Simulation summary

formula & space group & system & method & remark & surface energy γ [J m-2] \\
\hline
Ta$_{3}$SiN(100) & Cmcm & Ta$_{3}$SiN-terminated, with Ta$_{3}$SiN beneath & r2SCAN meta-GGA & - & 2.7 \\
BaYBi & I4/mmm & (100) surface, 9.8 Å film & GAM & doubtful: it includes the strain energy of another functional's geometry & 0.6 \\
WFe$_{2}$ Laves phase(10$\bar{1}$0) & - & - & r2SCAN meta-GGA & - & 3.0 \\
LaSc2Ni & P4/mmm & (110) surface, 9.2 Å film & DFT (PBEsol) & - & 1.1 \\